Calculations on MgCd3SSe3 in R3m (+2% biaxial strain in the (0001) plane) with GGA-PBEsol yield a lowest optical-branch frequency at the BZ center (negative for an imaginary mode) of 29.76 1/cm.
With GGA-PBEsol, we obtain for cubic MoLaRa$_2$O$_6$ in No. 225 ((001)-plane biaxial strain: -1%) a lowest optical-branch frequency at the BZ center (negative for an imaginary mode) of -70.32 1/cm.
Calculations on monoclinic InK$_4$I$_3$Br$_2$ in No. 12 (+3% [010] uniaxial strain) with GGA-PBEsol yield a lowest optical-branch frequency at the BZ center (negative for an imaginary mode) of 12.98 1/cm, a relative permittivity ε$_r$ (electronic contribution, averaged over directions) of 3.456 and a polarization-averaged long-wavelength refractive index of 1.859.
With GGA-PBEsol, we obtain for tetragonal AuPd$_2$ in No. 139 a lowest optical-branch frequency at the BZ center (negative for an imaginary mode) of 101.9 1/cm.